Computed values

HSE06 predicts that Li2MgGeTe4 in I-4, No. 82 has a calculated min. direct gap of 2.15 eV, a calculated band gap with SOC of 1.69 eV, a ρ of 4.12 g/cm^3 and an energy relative to competing phases of 4 meV per atom.